Simulation summary

cubic NNi$_4$, -1.6% biaxial strain in the (001) plane
functional: PBEsol+DMFT
largest long-lived d-shell local moment in the paramagnetic state: 0.783 μ_B
max. instantaneous d moment: 1.067 μ_B

MnRu$_3$V$_2$ in P4/mmm
functional: PBEsol+DMFT
remark: not the ground state
largest long-lived d-shell local moment in the paramagnetic state: 3.593 μ_B
max. instantaneous d moment: 3.758 μ_B

Fe$_5$Ga$_7$Zr in Cm
functional: PBEsol+DMFT
largest long-lived d-shell local moment in the paramagnetic state: 1.694 μ_B
max. instantaneous d moment: 2.272 μ_B

As$_2$CaCo$_2$ in P4/nmm, (100) slab, 4.0 Å film
functional: PBEsol+DMFT
largest long-lived d-shell local moment in the paramagnetic state: 0.766 μ_B
max. instantaneous d moment: 1.537 μ_B
ratio of the quasiparticle effective mass to the band mass: 2.014

IrMoO$_6$Ru in P3m1, -1.2% biaxial strain in the (0001) plane
functional: PBEsol+DMFT
largest long-lived d-shell local moment in the paramagnetic state: 1.799 μ_B
max. instantaneous d moment: 2.149 μ_B

Mn3PtN in P-4m2
functional: PBEsol+DMFT
largest long-lived d-shell local moment in the paramagnetic state: 3.092 μ_B
max. instantaneous d moment: 3.371 μ_B

FeIr$_3$ in P4/mmm, +3.6% biaxial strain in the (110) plane
functional: PBEsol+DMFT
largest long-lived d-shell local moment in the paramagnetic state: 1.336 μ_B
max. instantaneous d moment: 2.245 μ_B
ratio of the quasiparticle effective mass to the band mass: 1.731

HfTiRhAu3 in P4mm
functional: PBEsol+DMFT
largest long-lived d-shell local moment in the paramagnetic state: 0.341 μ_B
max. instantaneous d moment: 1.636 μ_B
ratio of the quasiparticle effective mass to the band mass: 1.200

BaCoH$_6$Na in F$\bar{4}$3m
functional: PBEsol+DMFT
largest long-lived d-shell local moment in the paramagnetic state: 0.048 μ_B
max. instantaneous d moment: 1.187 μ_B

CoPt3 in Pm-3m, +2% biaxial strain in the (110) plane, other dimensions held
functional: PBEsol+DMFT
largest long-lived d-shell local moment in the paramagnetic state: 1.756 μ_B
max. instantaneous d moment: 1.976 μ_B

ScTi2Fe3 in P4/mmm, (101) surface, 11.2 Å film
functional: PBEsol+DMFT
largest long-lived d-shell local moment in the paramagnetic state: 2.295 μ_B
max. instantaneous d moment: 2.590 μ_B

Tl2RuCl2Br4 in C2/m, -2.25% biaxial strain in the (010) plane, other dimensions held
functional: PBEsol+DMFT
largest long-lived d-shell local moment in the paramagnetic state: 1.678 μ_B
max. instantaneous d moment: 2.090 μ_B

Al$_5$Co$_4$Mn in P4/mmm, +1.5% uniaxial strain along [100]
functional: PBEsol+DMFT
largest long-lived d-shell local moment in the paramagnetic state: 1.996 μ_B
max. instantaneous d moment: 2.592 μ_B

ordered Ta$_{0.5}$Nb$_{0.5}$W$_3$ in P4/mmm, +1% biaxial strain in the (001) plane
functional: PBEsol+DMFT
largest long-lived d-shell local moment in the paramagnetic state: 0.000 μ_B
max. instantaneous d moment: 1.694 μ_B
ratio of the quasiparticle effective mass to the band mass: 1.007

CrHgTe4 in P2/m
functional: PBEsol+DMFT
largest long-lived d-shell local moment in the paramagnetic state: 3.094 μ_B
max. instantaneous d moment: 3.364 μ_B

Co$_4$FeMn$_5$ in P4/mmm
functional: PBEsol+DMFT
largest long-lived d-shell local moment in the paramagnetic state: 3.237 μ_B
max. instantaneous d moment: 3.467 μ_B

NbCo4Pt in F-43m, +3% biaxial strain in the (001) plane
functional: PBEsol+DMFT
largest long-lived d-shell local moment in the paramagnetic state: 0.637 μ_B
max. instantaneous d moment: 1.744 μ_B
ratio of the quasiparticle effective mass to the band mass: 1.888

GeNbP in P4/nmm
functional: PBEsol+DMFT
largest long-lived d-shell local moment in the paramagnetic state: 0.072 μ_B
max. instantaneous d moment: 1.704 μ_B
ratio of the quasiparticle effective mass to the band mass: 1.058

HfNbSe2Te2 in P-3m1
functional: PBEsol+DMFT
largest long-lived d-shell local moment in the paramagnetic state: 0.318 μ_B
max. instantaneous d moment: 1.729 μ_B
ratio of the quasiparticle effective mass to the band mass: 1.183

Nb$_2$Si$_6$Ta in P1
functional: PBEsol+DMFT
largest long-lived d-shell local moment in the paramagnetic state: 0.067 μ_B
max. instantaneous d moment: 1.710 μ_B
ratio of the quasiparticle effective mass to the band mass: 1.043

NbSe$_6$Te$_2$W$_3$ in P$\bar{6}$m2, -1.6% uniaxial strain along [1-100]
functional: PBEsol+DMFT
largest long-lived d-shell local moment in the paramagnetic state: 0.247 μ_B
max. instantaneous d moment: 1.755 μ_B
ratio of the quasiparticle effective mass to the band mass: 1.128

La3CrAlS7 in P63, As substituting for S (site 1 of 3), 1 in 14
functional: PBEsol+DMFT
largest long-lived d-shell local moment in the paramagnetic state: 3.712 μ_B
max. instantaneous d moment: 3.860 μ_B

AsI$_6$MnTl in P312, neutral vacant iodine site, 27-atom cell
functional: PBEsol+DMFT
largest long-lived d-shell local moment in the paramagnetic state: 4.862 μ_B
max. instantaneous d moment: 4.876 μ_B

CuRhTe$_4$ in P2/m
functional: PBEsol+DMFT
largest long-lived d-shell local moment in the paramagnetic state: 0.052 μ_B
max. instantaneous d moment: 1.144 μ_B
ratio of the quasiparticle effective mass to the band mass: 1.020